Computed values

Formula  Symmetry  Method  Result
HgAgRbTe2  I-4m2, #119  r2SCAN+rVV10  unit cell volume 315.4 Å³; number of formula units Z 2; volume per atom 31.54 Å³
ZrTiAu2Al2  C2/m  r²SCAN  unit cell volume 207.9 Å³; number of formula units Z 2; volume per atom 17.32 Å³
W2SO5  P4mm, #99  PET-MAD-S 1.6 (machine-learned potential)  unit cell volume (Z = 1) 144.8 Å³
Zn4W2TiSc5  I4mm, #107  GGA-PBEsol  unit cell volume 421.8 Å³; number of atoms in the cell 24; volume per atom 17.57 Å³